Simulation summary

At the r2SCAN level, a (0 1 0) slab of Sc5GeSe5 [C2/m, No. 12] (remark: on (010), next to Ge and Sc) shows a barrier to splitting adsorbed H2 in r2SCAN of 0.94 eV, a barrier to splitting gaseous H2 in r2SCAN of 0.742 eV, an energy of H2's fragments side by side in r2SCAN of 0.70 eV and a transition-state energy for splitting H2 in r2SCAN of 0.74 eV.